| formula | symmetry | method | result |
|---|---|---|---|
| Cs2AgYCl6 | Fm-3m | PBEsol | volume of the unit cell (40 atoms) 1184 Å³ |
| Sc2AlGaO6 | R3, #146 | MACE-MPA-0 (machine-learned potential) | volume of the unit cell (hexagonal axes) 315.2 Å³; number of formula units Z 3; volume per atom 10.51 Å³ |